Crystal, Symmetry, Case, Method, Result
Na2CaSiO4, P213, compare: mixture, PBEsol against the same mixture, formation energy with respect to competing phases (PBEsol) 63 meV per atom
LiGaH4, P3121, -, r²SCAN, ρ 1.77 g cm⁻³; formation energy with respect to competing phases 17 meV per atom; energy of cohesion 2.44 eV per atom